r2SCAN+rVV10 gives Cl1 In1 Pb1 S2 in P2_1/m, no. 11 a calculated min. direct gap (incl. SOC) of 2.05 eV.
r2SCAN+rVV10 gives Cl6 Li1 Mg2 Tl1 in C2/c, no. 15 a calculated min. direct gap (incl. SOC) of 4.33 eV.